DFT results

formula  space group  method  result
Mn₂NCl  P3m1  AM05  unit cell volume (4 atoms) 50.01 Å³; volume per atom 12.50 Å³
Zr5MnRh4  P4/mmm  DFT-r2SCAN  unit cell volume (Z = 1) 173.2 Å³
NdAs₂O₄Cl  P4/mmm  BEEF-vdW  unit cell volume 121.7 Å³; number of formula units Z 1; volume per atom 15.22 Å³
Nb₂CoNiSi₄  Pm  DFT-r2SCAN  unit cell volume (Z = 1) 104.4 Å³; volume per atom 13.05 Å³
ZrMoRu₂  I4/mmm  r2SCAN+rVV10  unit cell volume 126.6 Å³; number of formula units Z 2; volume per atom 15.83 Å³
KNaLiP7  P212121  DFT-r2SCAN  unit cell volume (40 atoms) 975.2 Å³; volume per atom 24.38 Å³
Na₄H₄ClF₇  Cm  DFT-r2SCAN  unit cell volume 376.8 Å³; number of atoms in the cell 32; volume per atom 11.77 Å³
BiTeOF₇  P1̄  HSEsol  unit cell volume (20 atoms) 345.8 Å³
lithium metaaluminate  R3̄m  DFT-PBEsol  unit cell volume (hexagonal axes, 12 atoms) 117.4 Å³; volume per atom 9.779 Å³
lithium azide  I4/mcm  DFT-r2SCAN  unit cell volume 168.4 Å³; number of atoms in the cell 16; volume per atom 10.53 Å³
Cs₂KInBr₃Cl  Pm  DFT-PBEsol  unit cell volume (8 atoms) 312.9 Å³; volume per atom 39.11 Å³
Ce₂CN₂O₂  P3̄m1  DFT-PBEsol  unit cell volume (Z = 1) 107.0 Å³; volume per atom 15.28 Å³
Rb₂ThI₆  Fm3̄m  HSEsol  unit cell volume (36 atoms) 1686 Å³
Ca2Pt3Al9  Cmcm  DFT-r2SCAN  unit cell volume (Z = 4) 948.1 Å³
Ag3Cd  Pm-3m  DFT-PBEsol  unit cell volume (Z = 1) 69.37 Å³; volume per atom 17.34 Å³
PrOsH₅  Cmcm  DFT-r2SCAN  unit cell volume 269.6 Å³; number of formula units Z 4
niobium(IV) selenide  Cm  PBE+D3(BJ)  unit cell volume (Z = 2) 125.7 Å³
MnFeRu2  Pmm2  DFT-r2SCAN  unit cell volume (Z = 1) 52.12 Å³
NaCl-type silver(I) iodide  -  vdW-DF2  unit cell volume (8 atoms) 263.3 Å³; volume per atom 32.91 Å³
HfMoGe₄  C2/m  DFT-PBEsol  unit cell volume 193.3 Å³; number of atoms in the cell 12
C6H4N2O  P21/c  HSE06+D3  unit cell volume 541.7 Å³; number of atoms in the cell 52
ScZn₃InO₆  R3m  DFT-r2SCAN  unit cell volume (hexagonal axes, Z = 3) 409.0 Å³
Y2MgGeO6  P21/c  DFT-HSE06  unit cell volume 217.8 Å³; number of atoms in the cell 20
Sc3AlInN5  P2/m  PET-MAD-S 1.6 (machine-learned potential)  unit cell volume 219.1 Å³; number of formula units Z 2
NZP-type RbTi₂(PO₄)₃  -  r2SCAN0  unit cell volume (hexagonal axes, Z = 6) 1394 Å³
Ga₆Te₄SeS  Cm  PBE+D3(BJ)  unit cell volume (Z = 2) 668.9 Å³; volume per atom 27.87 Å³
AgCuAl₄  P4/mcc  DFT-PBEsol  unit cell volume 190.6 Å³; number of formula units Z 2
Pd₇Li  Fm3̄m  HISS+SOC  unit cell volume (Z = 4) 467.6 Å³
Sc₃In  Pmmn  DFT-r2SCAN  unit cell volume 185.6 Å³; number of formula units Z 2; volume per atom 23.20 Å³
aluminium hydride  R3̄c  DFT-PBEsol  unit cell volume (hexagonal axes, Z = 6) 192.2 Å³
InAlN2  P4/mmm  PET-MAD-S 1.6+D3(BJ) (machine-learned potential)  unit cell volume 42.07 Å³; number of formula units Z 1
stannite-type Cu₂CoSiS₄  -  DFT-PBEsol  unit cell volume 270.2 Å³; number of formula units Z 2